formula, space group, system, method, remark, magnetic moment [μB/atom], measured
hexagonal chromium monoarsenide, P6_3/mmc, -, r²SCAN, -, 0.00, "CrAs (zincblende, F-43m): saturation moment per atom 1.5 μB (film, 300 K, epitaxial on GaAs(001), field in plane, SQUID magnetometry)"
monoclinic Ti13Sn3 intermetallic, Pm, -, r²SCAN, -, 0.00, -
Ba3Ru4O16, P-4, -, r²SCAN, the magnetic order is undecided, 0.26, -
monoclinic copper vanadium chloride CuVCl4, P2/m, -, r2SCAN+U+rVV10, -, 0.33, -
rhombohedral Ba4Zr3Ti(BO3)8, R-3c, -, r2SCAN+rVV10, -, 0.00, -
cubic nickel cadmium silicide Ni2Cd3Si, Fd-3m, -, r²SCAN, -, 0.00, -
trigonal nickel molybdenum sulfide Ni2MoS5, P3m1, -, r2SCAN+rVV10, the magnetic order is undecided, 0.04, -
tetragonal dimagnesium silicate, I-42d, -, r²SCAN, -, 0.00, -
monoclinic C7H7ClCoN2O4, C2/c, -, r2SCAN+rVV10, -, 0.14, -
rhombohedral strontium calcium vanadium oxide SrCa2V2O8, R-3, -, r2SCAN+U, -, 0.00, -
tetragonal Fe3Pt2 intermetallic, I4/mmm, -, r²SCAN, -, 2.03, -
monoclinic tantalum selenide Ta2Se3, P2_1/m, -, r2SCAN+rVV10, -, 0.00, -
hexagonal YMn2Al9 intermetallic, P6/mmm, -, r²SCAN, -, 0.03, -
Li4PuO5, I4/m, -, r²SCAN, -, 0.00, -
tetragonal LaNi9In2 intermetallic, P4/mbm, "(100)-oriented surface, 12.3 Å film", AM05, -, 0.11, -
trigonal cesium rubidium osmium oxide CsRb3Os2O8, P-3m1, -, r²SCAN, -, 0.00, -
hexagonal VCu3 intermetallic, P6_3/mmc, -, r²SCAN, not the ground state, 0.64, -
trigonal Ce2Au2SiGe, P3m1, 1 + 1 superlattice, r2SCAN+SOC, -, 0.34, -
monoclinic FeCo3Pt intermetallic, P2_1/m, at 8 GPa, PBEsol, -, 1.55, -
monoclinic lead magnesium nickel oxide PbMg7Ni16O32, C2, -, r2SCAN+U, -, 0.32, -
Sc2Mn4SiGeC2, Amm2, +2.25% shear strain between [100] and [001], LDA, -, 0.56, -
monoclinic silver lead plutonium oxide AgPbPuO5, C2/c, -, r2SCAN+U, -, 0.00, -
tetragonal Pb2Fe2OS2F2, I4/mmm, at 2 GPa, r²SCAN, -, 0.89, -
trigonal FeCoGa intermetallic, P-3m1, -, r²SCAN, -, 1.31, -